Simulation summary

Within r²SCAN+rVV10, C30H24CoN8O10 (P-1) is found to have a calculated rate of change of the minimum vertical gap with the natural logarithm of volume of 0.10 eV and a B of 19.9 GPa.